Simulation summary

AcMg9Ag2 (I41/amd) was studied in DFT (r2SCAN), where its cell volume (48 atoms) equals 1107 Å³. Within DFT (PBEsol), tetragonal Ce₂AsCl₂I (P4mm, no. 99) is found to have a unit cell volume (6 atoms) of 149.0 Å³. tetragonal CsIr₂BiSb (I4mm, no. 107) was studied in DFT (r2SCAN), where its unit cell volume (Z = 2) equals 287.0 Å³ and its volume per atom equals 28.70 Å³. Within DFT (r2SCAN), orthorhombic Nb₄Fe₂Ge (Cmmm, no. 65) is found to have a conventional cell volume of 216.9 Å³ and a number of atoms in the cell of 14. Within DFT (r2SCAN), NaVN2 (I-42d) is found to have a conventional cell volume (16 atoms) of 214.4 Å³. Ta2TiC3 (P4/nmm) was studied in r2SCAN+SOC, where its conventional cell volume (12 atoms) equals 129.7 Å³. Within MACE-MPA-0 (machine-learned potential), hexagonal TiNbAl (P6₃/mmc, no. 194) is found to have a cell volume V (6 atoms) of 100.9 Å³ and a volume per atom of 16.81 Å³. B2 CoAl (Pm-3m) was studied in vdW-DF-cx, where its unit cell volume (2 atoms) equals 22.66 Å³ and its volume per atom equals 11.33 Å³. monoclinic PdNi₃Si₄ (Pm, no. 6) was studied in DFT (PBEsol), where its unit cell volume (Z = 1) equals 100.2 Å³. Within PBE+D3(BJ), trigonal ZrSnS₃Se (P3m1, no. 156) is found to have a unit-cell volume (Z = 1) of 137.0 Å³. Within r2SCAN+U, Mn3Fe9O16 (Cm) is found to have a unit cell volume of 618.8 Å³ and a number of atoms in the cell of 56. Cs2AgGaCl6 (P4/mmm) was studied in DFT (PBEsol), where its cell volume (Z = 1) equals 265.1 Å³ and its volume per atom equals 26.51 Å³. Within MACE-MPA-0+D3(BJ) (machine-learned potential), orthorhombic Cs₃Au₂Br (Immm, no. 71) is found to have a conventional cell volume (12 atoms) of 548.7 Å³. Within GAM, CaS3 (Aea2) is found to have a unit cell volume (Z = 4) of 376.9 Å³. CaGaGeH (P3m1) was studied in DFT (PBEsol), where its unit cell volume (4 atoms) equals 67.90 Å³ and its volume per atom equals 16.98 Å³. Pb4PtS4Se (R-3m) was studied in rev-vdW-DF2, where its cell volume (hexagonal axes) equals 759.1 Å³ and its number of atoms in the cell equals 30.